Computed values

Within r2SCAN+rVV10, K2TbDyS4 [P2/m] is found to have an energy separation between the two highest valence bands of 0.00 eV. Within r2SCAN, PmLiSe2 [R-3m] is found to have an energy separation between the two highest valence bands of 0.14 eV. alpha-ruthenium tetraphosphide was studied in r2SCAN, where its energy separation between the two highest valence bands equals 0.00 eV. Within r2SCAN, TlIO3 [R3m] is found to have an energy separation between the two highest valence bands of 0.70 eV. C14H13N3OS [P-1] was studied in r2SCAN+rVV10, where its energy separation between the two highest valence bands equals 0.17 eV. SnCaF6 [Fm-3m] was studied in r2SCAN, where its energy separation between the two highest valence bands equals 0.00 eV. Within r2SCAN, monolithium phosphate (LiH2PO4) [Pna2_1] is found to have an energy separation between the two highest valence bands of 0.00 eV. Within r2SCAN, Li2Ti2CoIrGe2 [P-4m2] is found to have an energy separation between the two highest valence bands of 0.05 eV. Within r2SCAN+rVV10, C12H14O2 [P-1] is found to have an energy separation between the two highest valence bands of 0.14 eV. Within r2SCAN, half-Heusler ZrIrAs [F-43m] is found to have an energy separation between the two highest valence bands of 0.00 eV. Within r2SCAN+rVV10, TaCsSBr4 [C2] is found to have an energy separation between the two highest valence bands of 0.04 eV. C16H12N8Zn [C2/c] was studied in r2SCAN+rVV10, where its energy separation between the two highest valence bands equals 0.00 eV. Within r2SCAN, Ag2IrLiH6 [P-3m1] is found to have an energy separation between the two highest valence bands of 0.00 eV. C2H6N8O4 [P-1] was studied in r2SCAN+rVV10, where its energy separation between the two highest valence bands equals 0.00 eV. Within r2SCAN+rVV10, Rb12O5F2 [C2/m] is found to have an energy separation between the two highest valence bands of 0.01 eV. Within r2SCAN, MoNa4O5 [I4] is found to have an energy separation between the two highest valence bands of 0.61 eV.